At the r²SCAN level, palladium bismuth telluride (Pd<sub>2</sub>Bi<sub>2</sub>Te) [#36] shows a formation energy from the elements of -0.24 eV atom⁻¹. According to r²SCAN+rVV10 with HSE06 band edges, a cubic K<sub>2</sub>SnCl<sub>6</sub> (110)/half-Heusler LiZnP (110) junction has a VBM of K<sub>2</sub>SnCl<sub>6</sub> relative to LiZnP of -3.54 eV and a CBM of K<sub>2</sub>SnCl<sub>6</sub> relative to LiZnP of -1.70 eV. According to r²SCAN, N<sub>2</sub>OSrW [#26] has a W 5d orbital occupancy per atom of 3.4, an occupied W 5d band centre relative to the VBM of -4.81 eV, an O 2p orbital occupancy per atom of 5.0, an occupied O 2p band centre relative to the VBM of -4.02 eV, a N 2p orbital occupancy per atom of 4.2 and an occupied N 2p band centre relative to the VBM of -3.10 eV. At the r²SCAN level, K2LiCu3F12 [C2] shows a calculated energy band gap of 1.01 eV. According to r²SCAN with HSE06 band edges, N on O's site in Lu3Ga5O12 [Ia-3d] has a (+3/+2) charge transition level above the VBM of 0.96 eV, a (+3/+2) charge transition level below the CBM of 4.25 eV, a (+2/+1) charge transition level above the VBM of 1.64 eV, a (+2/+1) charge transition level below the CBM of 3.56 eV, a (+1/0) charge transition level above the VBM of 1.68 eV and a (+1/0) charge transition level below the CBM of 3.53 eV. At the r²SCAN+U level, manganese scandium vanadium oxide (MnSc<sub>2</sub>VO<sub>6</sub>) [#1] shows an O 2p orbital occupancy per atom of 5.0 and an occupied O 2p band centre relative to the VBM of -3.77 eV. According to r²SCAN, CaAg4Au [F-43m] has a N(E<sub>F</sub>) of 0.36 per eV per atom. According to r²SCAN, CaPtAl2Si [I4mm] has a calcium 3d density of states at the Fermi energy per eV per calcium atom of 0.21, a platinum 5d density of states at the Fermi energy per eV per platinum atom of 0.17, an aluminum 3p density of states at the Fermi energy per eV per aluminum atom of 0.22 and a silicon 3p density of states at the Fermi energy per eV per silicon atom of 0.24.